Task: estimate the r2SCAN meta-GGA result for a (10-10)-oriented surface of 8H-carborundum (outermost layer SiC (out of Si3C3), subsurface Si2C2 (out of Si3C3) and Si2C2).
Answer: calculated gap at face 0.00 eV

Task: estimate the r2SCAN meta-GGA result for a (11-1)-oriented surface of CuLa2S4 in P21/c, no. 14 (outermost layer S, subsurface Cu (out of CuS), S (out of CuS), S, La, S, La and S).
Answer: calculated gap at face 1.81 eV

Task: estimate the r2SCAN+rVV10 result for a (130)-oriented surface of AuBaSe2TeY in Cmcm, no. 63 (outermost layer Au, subsurface Ba).
Answer: calculated gap at face 1.16 eV

Q: What does r2SCAN+rVV10 give for a (001)-oriented surface of GeKS4Y in P21, no. 4 (outermost layer K, subsurface S)?
A: The calculated gap at face is 2.80 eV.

Task: estimate the r2SCAN meta-GGA result for a (10-14)-oriented surface of F6LiRu in R-3, no. 148 (outermost layer F, subsurface F).
Answer: calculated gap at face 1.36 eV

Q: What does r2SCAN+rVV10 give for a (001)-oriented surface of GePdS2Se in C2/m, no. 12 (outermost layer S, subsurface Ge)?
A: The calculated gap at face is 1.24 eV.